Computed values

La2MnN4 (Pnma) by r2SCAN meta-GGA => ΔHf -1.16 eV/atom
ordered Mg0.5Zn0.5Au (P4/mmm) by r2SCAN meta-GGA => modulus of the zinc nuclear quadrupole coupling e²Qq/h 3.34 MHz, highest zero-field quadrupole resonance frequency of the Zn nuclei 1.00 MHz